Task: estimate the G0W0 from r2SCAN result for AlGe₃O₈ [Cmmm, No. 65].
Answer: band narrowing at EF from r2SCAN to G0W0 1 %, G0W0 occupied bandwidth (r2SCAN starting point) 10.50 eV and quasiparticle residue ZF at the Fermi surface in G₀W₀ starting from r2SCAN 0.43